First-principles data

Within DFT (PBEsol), Pb3Ge5Se2Te6 (Cm) is found to have a conventional cell volume (Z = 2) of 883.0 Å³.
2H-SiC (P63mc) was studied in PET-MAD-S 1.6 (machine-learned potential), where its conventional cell volume equals 41.49 Å³, its number of atoms in the cell equals 4 and its volume per atom equals 10.37 Å³.
RuCoIrSi6 (I4mm) was studied in DFT (PBEsol), where its conventional cell volume equals 254.7 Å³ and its number of atoms in the cell equals 18.
Within DFT (r2SCAN), ScAuAl (P-62m) is found to have a conventional cell volume of 166.0 Å³ and a number of atoms in the cell of 9.
Zn3Cd2HgS6 (Pm) was studied in DFT (PBEsol), where its conventional cell volume equals 263.6 Å³ and its number of formula units Z equals 1.
InScO3 (C2/m) was studied in DFT (PBEsol), where its conventional cell volume (20 atoms) equals 252.0 Å³.
Within hybrid DFT (HSE06), Li6OTe2 (Fm-3m) is found to have a conventional cell volume (Z = 4) of 624.4 Å³ and a volume per atom of 17.34 Å³.
Sc3IrGa2 (P4/mmm) was studied in DFT (r2SCAN), where its conventional cell volume (6 atoms) equals 107.6 Å³ and its volume per atom equals 17.94 Å³.